Calculated properties

formula  symmetry  method  remark  result
Zr3Ni3Sb4  #220  r2SCAN+rVV10  -  conventional cell volume 744.0 Å³; number of atoms in the cell 40
strontium zinc oxide (SrZnO2)  #123  WC  -  cell volume (4 atoms) 54.40 Å³; volume per atom 13.60 Å³
CsGaH4  #216  vdW-DF-cx  -  unit-cell volume (Z = 4) 476.9 Å³
cubic barium stannate  -  DFT-r2SCAN  -  unit-cell volume 70.52 Å³; number of formula units Z 1; volume per atom 14.10 Å³
Ti3NbP5  #189  r2SCAN+rVV10  -  cell volume V (Z = 1) 141.7 Å³; volume per atom 15.74 Å³
Co9H  #139  DFT-r2SCAN  -  volume of the unit cell (Z = 2) 200.0 Å³
YMo3WCu3O12  #148  MACE-MPA-0 (machine-learned potential)  -  volume of the unit cell (hexagonal axes, Z = 3) 695.5 Å³
Ti2CrRh  #123  PET-OMat-S (machine-learned potential)  -  cell volume V 57.38 Å³; number of atoms in the cell 4
Pt3Pd7  Amm2  DFT-r2SCAN  -  unit cell volume (Z = 2) 301.1 Å³
LaSc2S4I  #123  DFT-PBE  -  cell volume (Z = 1) 247.7 Å³
ordered In0.5Ga0.5Te  #164  HSE06+D3  -  cell volume 269.2 Å³; number of atoms in the cell 8; volume per atom 33.65 Å³
LiIr3B4  #176  DFT-r2SCAN  -  unit cell volume 164.6 Å³; number of formula units Z 2
lithium peroxide (LiO)  #187  OFR2  -  cell volume (4 atoms) 32.54 Å³
CsCl-type cesium bromide  -  DFT-PBE  -  conventional cell volume 84.82 Å³; number of atoms in the cell 2; volume per atom 42.41 Å³
CdSiO3  R-3c  DFT-HSE06  -  volume of the unit cell (hexagonal axes, Z = 6) 275.1 Å³
thortveitite-type scandium disilicate  -  MACE-MPA-0 (machine-learned potential)  -  volume of the conventional unit cell 261.1 Å³; number of formula units Z 2; volume per atom 11.87 Å³
Ba2WAlO6  #225  DFT-PBEsol  -  unit cell volume 491.7 Å³; number of formula units Z 4
Cu6Ga  #166  DFT-r2SCAN  -  volume of the conventional unit cell (hexagonal axes, 21 atoms) 249.3 Å³
TaAlF6  Fm-3m  MS-PBEl  -  unit cell volume (32 atoms) 785.9 Å³
Zr3Ga5  #47  SevenNet-l3i5 (machine-learned potential)  doubtful: it relaxed to a cell whose proportions differ from the given one's by over 8%  unit cell volume (Z = 1) 147.1 Å³
1T-titanium diselenide  #164  r2SCAN+rVV10  -  unit cell volume (3 atoms) 66.15 Å³
SnGe2Si5  Amm2  GFN1-xTB (tight binding)  -  volume of the conventional unit cell 377.5 Å³; number of atoms in the cell 16
L12 yttrium trialuminide  -  BEEF-vdW  -  unit cell volume (Z = 1) 76.96 Å³
Ca7In3O2  #65  DFT-r2SCAN  -  cell volume 568.9 Å³; number of formula units Z 2